First-principles data

Ni3Sn2Sb (Cmcm)
functional: r2SCAN
formation energy: -0.24 eV per atom

NbCo2Ru (P4/mmm)
functional: r2SCAN
plasma frequency: 5.33 eV
rms Fermi velocity: 5.09 ×10⁵ m/s
resistivity times mean free path: 9.29 ×10⁻¹⁶ Ω m²
lowest plasma frequency: 4.65 eV
highest plasma frequency: 5.63 eV
resistivity times mean free path along best axis: 8.22 ×10⁻¹⁶ Ω m²

HgLiRbTe2 (No. 119)
functional: HSE06
computed smallest direct gap: 1.411 eV
hole mass (harmonic mean over directions): 0.331 m_e

O8S2Sn (No. 12)
functional: r2SCAN+rVV10
volume: 12.9 Å³ per atom

VCrIrAl (F-43m)
functional: r2SCAN
interband ε2 (0.5 eV): 27
interband ε2 (0.75 eV): 26
interband ε2 (1 eV): 20
interband ε2 (1.25 eV): 14
interband ε2 (1.5 eV): 11
interband ε2 (2 eV): 21

Bi2Rb2SSc2 (No. 139)
functional: optPBE-vdW
formation energy: -1.04 eV per atom

AgAlScSn (No. 47)
functional: PBEsol
lowest optical phonon at the zone centre (negative if imaginary): 71.00 cm⁻¹
electron-phonon coupling constant λ: 0.260
electrons' mean free path at 300 K: 13.65 nm

C21H28Cl6O3 (P1)
functional: r2SCAN+rVV10
elastic constant (C11): 18.6 GPa
elastic constant (C12): 6.9 GPa
elastic constant (C13): 8.8 GPa
elastic constant (C22): 19.2 GPa
elastic constant (C23): 10.6 GPa
elastic constant (C33): 29.0 GPa

ilmenite-type GeO3Zn (No. 148)
functional: HSE06
formation energy: -1.64 eV per atom

AgCu2GaSc4(10-10) (No. 166), 6.7-Å-thick slab
functional: PET-MAD-S 1.6 (machine-learned potential)
surface energy: 1.50 J/m²

AgHg2Br5 (Cm)
functional: r2SCAN+rVV10 shifted to the HSE06 gap
refractive index at long wavelengths: 2.24
electronic permittivity: 5.03
refractive index at 589 nm: 2.42
birefringence at long wavelengths: 0.297
birefringence at 589 nm: 0.433
onset of direct absorption at 1 per μm: 2.49 eV

Au4Ga2LaMg (No. 166)
functional: r2SCAN
quadrupole coupling size (Mg): 3.66 MHz
highest NQR line (Mg): 1.10 MHz
field gradient Vzz (Ga): 2.27 ×10²¹ V/m²
field gradient's asymmetry (Ga): 0.00
quadrupole coupling size (Ga): 9.38 MHz
highest NQR line (Ga): 4.69 MHz